First-principles data

crystal & symmetry & theory & total spin moment [μB/formula unit] \\
\hline
Rb5UO5 & C2/m & r2SCAN+U & 0.00 \\
Y$_2$FeC$_2$ & No. 12 & r2SCAN+rVV10 & 0.00 \\